First-principles data

## LaNb2O6 (space group C2/m)
DFT (r2SCAN) results
plasma frequency: 2.19 eV
rms Fermi velocity: 5.79 ×10⁵ m/s
resistivity times mean free path: 60.1 ×10⁻¹⁶ Ω m²
lowest plasma frequency: 0.09 eV
highest plasma frequency: 3.73 eV
resistivity times mean free path along best axis: 20.7 ×10⁻¹⁶ Ω m²